Simulation summary

Calculations on C28H12F4N4O2S2 [P-1] with r2SCAN+rVV10 yield a unit cell volume of 560.6 Å³ and a number of atoms in the cell of 52.
With DFT-r2SCAN, we obtain for Li2TaO3 [P-1] a unit cell volume of 452.6 Å³ and a number of formula units Z of 8.
Calculations on ZnBi2O6 [P-31m] with SevenNet-0 (machine-learned potential) yield a volume of the conventional unit cell (Z = 1) of 120.4 Å³.
Calculations on KLiTe [P4/nmm] with r2SCAN+rVV10 yield a unit cell volume of 176.6 Å³ and a number of formula units Z of 2.